Calculated properties

DFT (r2SCAN) run on RbHgF4 [C2/c] finished: unit-cell volume (Z = 4) = 442.3 Å³
DFT (r2SCAN) run on Nb4Co4Ga2BiSb [I-4] finished: unit cell volume (24 atoms) = 399.4 Å³, volume per atom = 16.64 Å³
DFT (r2SCAN) run on Mg2RhAu3Zn10 [Cm] finished: unit-cell volume (32 atoms) = 501.3 Å³
HISS run on Ta3Nb2W3 [Immm] finished: unit-cell volume (Z = 2) = 272.3 Å³, volume per atom = 17.02 Å³